HfRhCu2 (I4/mmm) by r2SCAN -> magnetic moment 0.00 μB per formula unit
NiTaO4 (I41md) by PBEsol+U -> magnetic moment 1.00 μB per formula unit
ZnMn4S8 (F-43m) by PBEsol -> magnetic moment 0.00 μB per formula unit
Co2Cu2Ni3 (R3m) by PBEsol (remark: another spin order may be lower) -> magnetic moment 4.95 μB per formula unit
La8Co2Ru (C2/m) by r2SCAN -> magnetic moment 0.00 μB per formula unit
Ca3Ga3Al (Imm2) by r2SCAN -> magnetic moment 0.00 μB per formula unit
Ba2P2Se6 (P21/c) by r2SCAN -> magnetic moment 0.00 μB per formula unit
BaVOF4 (Pca21) by r2SCAN+U -> magnetic moment 1.00 μB per formula unit